Compound  Space group  Case  Method  Remark  Result
Sc4Mg3Au  P4/mmm  -  r²SCAN  -  permittivity at 633 nm (ε1) -3.0; permittivity at 633 nm (ε2) 16
SrMn2AsP  I4mm  -  r²SCAN  -  rms displacement at 298 K (P, c) 0.094 Å; rms displacement at 298 K (P, perpendicular to c) 0.095 Å
stannite CuZn2GaSe4  I-42m  Fe on Zn's site  DD-RSH-CAM  -  transition level above valence band (+1/0) 0.03 eV; transition level below conduction band (+1/0) 2.40 eV
CaSe2O5  Pbca  interstitial O  r2SCAN with HSE06 band edges  -  unpaired electrons (charge +1) 1; unpaired electrons (charge 0) 0.00; unpaired electrons (charge -1) 1; unpaired electrons (charge -2) 0.00
Cu5AuSn2  Amm2  biaxially strained by -0.75% in the (001) plane  r²SCAN  -  longest distance from Sn to its first shell of neighbours 3.021 Å; strain normal to the (001) plane 1.091 %
KZn2(BO3)Br2  R32  mobile holes (h⁺)  r2SCAN+SOC  -  highest power factor over relaxation time (300 K) 11 ×10¹⁰ W/(m K² s); highest power factor over relaxation time (600 K) 16 ×10¹⁰ W/(m K² s); highest power factor over relaxation time (900 K) 16 ×10¹⁰ W/(m K² s)
Cd3S2Te  P3m1  -  PET-OMat-S+D3(BJ) (machine-learned potential)  -  volume 28.1 Å³ per atom
CoIn2TiO6  R3  -  PBEsol  doubtful: the gap is so narrow that the bands may be inverted  mean electron mass 3.26 electron masses
tetragonal zirconia-type HfO2(101)–RuAl(110) interface  -  -  r2SCAN+rVV10  -  spacing 1.53 Å
film of wolframite NiWO4(120) on orthorhombic CrSBr(001)  -  -  r2SCAN+rVV10 with HSE06 band edges  -  valence offset (film less substrate) -0.78 eV; conduction offset (film less substrate) 1.38 eV
ordered In0.5Al0.5Sb  P-4m2  -  G0W0 from r2SCAN (with r2SCAN's spin-orbit coupling added)  -  theoretical least direct gap by G0W0 with spin-orbit coupling 1.08 eV; theoretical excess of the least direct gap over the band gap by G0W0 with spin-orbit coupling 0.00 eV
Mn5P2Te2  P-3m1  -  r²SCAN  -  largest atomic moment 4.32 μB; magnetisation 0.00 T; lead of parallel spins over the best other order -297 meV per magnetic atom
amorphous Al0.6Si0.4O1.7 on Ge  -  -  dielectric-dependent PBE0  a learned potential made the glass; this method failed its lab check  theoretical insulator gap 8.140 eV
Mg2HgZnTe4  Pm  neutral Mg vacancy (site 1 of 2), 32-atom cell  r²SCAN  -  mean outward shift of the defect site's first shell of neighbours -0.185 Å; largest shift of a host atom 0.311 Å
UNTe  P4/nmm  -  r²SCAN  -  absorption of a small sphere in water (400 to 700 nm) 15 μm²/μm³; absorption of a small sphere in water (700 to 1350 nm) 4.2 μm²/μm³
CuInZrS3  P21/m  -  r²SCAN  -  elastic constant (C46) 7.0 GPa
YB  Cmcm  -  r2SCAN+rVV10  -  energy of formation -0.46 eV per atom
α-AgGaO2  R-3m  -  r²SCAN  -  energy of formation -1.41 eV per atom
Li2Y4InGe4  C2/m  -  r²SCAN  -  bulk modulus 68 GPa
Rb2CoSe2  Ibam  -  r2SCAN+rVV10  -  isochoric specific heat at 298 K 0.312 J/(g K)
brannerite-type ZnV2O6  -  chlorine-for-oxygen substitution, Wyckoff 4i, at 0.35 0 0.89 in direct coordinates  r2SCAN with HSE06 band edges  -  emission width at 300 K (hole capture at charge 0) 0.48 eV
RbLaTl2Br6  R3  -  PBEsol  without LO-TO splitting  top optical phonon 154 cm⁻¹
Ba3Si2B6O16  P-1  -  r²SCAN  -  distance to the next valence band 0.01 eV
Sr2YUS6  P21/c  -  r2SCAN+rVV10  -  energy above hull 0.0 meV/atom; cohesive energy 5.45 eV/atom; density 4.51 g/cm³; formation energy with spin-orbit coupling -2.188 eV/atom